antifluorite Be2Si was studied in PBEsol, where its volume of the conventional unit cell (Z = 4) equals 146.8 Å³.
Within r2SCAN+U, at 300 K with vibrations, CoFe2O4 (Imma) is found to have a volume of the conventional unit cell (Z = 4) of 299.0 Å³ and a volume per atom of 10.68 Å³.
Within r2SCAN-L, magnesium indium selenide (#111) is found to have a volume of the conventional unit cell (Z = 1) of 200.0 Å³ and a volume per atom of 28.56 Å³.
Within PBE+D3(BJ), CdZn5S6 (P3m1) is found to have a volume of the conventional unit cell of 241.3 Å³ and a number of atoms in the cell of 12.
Within r2SCAN+rVV10, HgAg2GeTe3S (#8) is found to have a volume of the conventional unit cell of 463.4 Å³ and a number of atoms in the cell of 16.
Sn2GeSiO8 (Pmmm) was studied in PBE, where its volume of the conventional unit cell equals 130.0 Å³, its number of formula units Z equals 1 and its volume per atom equals 10.84 Å³.
Within PET-MAD-S 1.6 (machine-learned potential), WSiC2 (R3m) is found to have a volume of the conventional unit cell (hexagonal axes) of 136.8 Å³ and a number of atoms in the cell of 12.
Within rev-vdW-DF2, γ′-gallium selenide is found to have a volume of the conventional unit cell (hexagonal axes, Z = 6) of 300.1 Å³.
wolframite-type indium niobate was studied in r2SCAN, where its volume of the conventional unit cell (12 atoms) equals 145.5 Å³.
Within r2SCAN, dicalcium nitride (#166) is found to have a volume of the conventional unit cell (hexagonal axes, 9 atoms) of 216.8 Å³.
Within r2SCAN, SnZnSrSe4 (#43) is found to have a volume of the conventional unit cell (Z = 32) of 6364 Å³.
Ru2CaSrO6 (#38) was studied in PBEsol, where its volume of the conventional unit cell equals 228.1 Å³, its number of atoms in the cell equals 20 and its volume per atom equals 11.41 Å³.